Simulation summary

1. HfCu2 (space group I4/mmm, tetragonal): DFT-r2SCAN volume of the conventional unit cell (Z = 2) 89.01 Å³, volume per atom 14.83 Å³
2. Nb2V6BeB4 (space group I4/mcm, tetragonal): DFT-r2SCAN unit cell volume (Z = 4) 578.2 Å³, volume per atom 11.12 Å³